Ba2CuZnCr2F14 (space group C2/c, #15) by r2SCAN+U -> magnetisation 0.22 T
La4IrIn (space group C2/c, #15) by DFT-r2SCAN -> magnetisation 0.037 T, spin polarisation at Fermi level 2 %
MnIrP (space group Pnma, #62) by DFT-r2SCAN -> magnetisation 1.01 T, spin polarisation at Fermi level -2 %
Ag2MnCl6 (space group R-3, #148) by r2SCAN+U+rVV10 -> magnetisation 0.18 T
Li3Mn2TiSe6 (space group C2/m, #12) by DFT-r2SCAN -> magnetisation 0.45 T, spin polarisation at Fermi level 100 %
KCeS2 (space group R-3m, #166) by r2SCAN+rVV10 -> magnetisation 0.10 T
Cs4Pu3Si4O17 (space group P1, #1) by r2SCAN+U -> magnetisation 0.24 T
MnNi6Rh5 (space group Immm) by DFT-r2SCAN -> magnetisation 1.07 T, spin polarisation at Fermi level -48 %
TiNb6V (space group Cmmm, #65) by DFT-r2SCAN -> magnetisation 0.034 T, spin polarisation at Fermi level -11 %
YMoO3 (space group Pnma, #62) by r2SCAN+U -> magnetisation 0.00 T, lead of parallel spins over the best other order -59 meV per magnetic atom
Ba8AgZn2 (space group C2/m, #12) by DFT-r2SCAN -> magnetisation 0.021 T, spin polarisation at Fermi level -11 %
Cu2Fe3Sn(PO4)6 (space group P1, #1) by r2SCAN+U -> magnetisation 0.053 T
FePd (space group Pmma) by DFT-r2SCAN -> magnetisation 1.49 T, spin polarisation at Fermi level -60 %; vs measured: FePd (P4/mmm): saturation magnetisation 1.382 T
K6TaAs4 (space group P6_3mc, #186) by r2SCAN+rVV10 -> magnetisation 0.031 T, spin polarisation at Fermi level -99 %
Sr2LaIrO6 (space group P2_1/c, #14) by DFT-r2SCAN -> magnetisation 0.16 T, spin polarisation at Fermi level -100 %
Ca2MnPuO6 (space group R-3, #148) by r2SCAN+U -> magnetisation 0.65 T
Rb3AmF8 (space group I4/mmm, #139) by DFT-r2SCAN -> magnetisation 0.20 T
Yb3Cu4Ge4 (space group Immm, #71) by DFT-r2SCAN -> magnetisation 0.062 T, spin polarisation at Fermi level -65 %
Li2AgNpCl8 (space group P-1, #2) by r2SCAN+U -> magnetisation 0.073 T
Fe4NiGe2 (space group R-3m, #166) by DFT-r2SCAN -> magnetisation 1.41 T, spin polarisation at Fermi level 4 %
Ag2BiMnS4 (space group Pmn2_1, #31) by DFT-r2SCAN -> magnetisation 0.24 T, spin polarisation at Fermi level 100 %
MoPd12Al3 (space group P4/mmm, #123) by DFT-r2SCAN -> magnetisation 0.028 T, spin polarisation at Fermi level 15 %
MgCr4S8 (space group F-43m) by DFT-r2SCAN -> magnetisation 0.48 T, spin polarisation at Fermi level 100 %
Na4CuTeO6 (space group C2/c, #15) by r2SCAN+U -> magnetisation 0.083 T
Ba2MgIn (space group Imm2, #44) by DFT-r2SCAN -> magnetisation 0.007 T, spin polarisation at Fermi level 22 %
Na2NpPuCl8 (space group P2/m, #10) by r2SCAN+rVV10 -> magnetisation 0.31 T
Zr2Co3Cu4 (space group Fmmm) by DFT-r2SCAN -> magnetisation 0.35 T, spin polarisation at Fermi level -2 %
Ba2CeNbO6 (space group C2/m) by r2SCAN+U -> magnetisation 0.073 T
C16H13Cl5CoN4 (space group P-1, #2) by r2SCAN+rVV10 -> magnetisation 0.079 T
Rb6SnF12 (space group R-3, #148) by DFT-r2SCAN -> magnetisation 0.056 T, spin polarisation at Fermi level -100 %
Ni8Ga2Al (space group Immm, #71) by DFT-r2SCAN -> magnetisation 0.18 T, spin polarisation at Fermi level -56 %
CrMn3Ir12 (space group P4/mmm, #123) by DFT-r2SCAN -> magnetisation 0.20 T, spin polarisation at Fermi level 21 %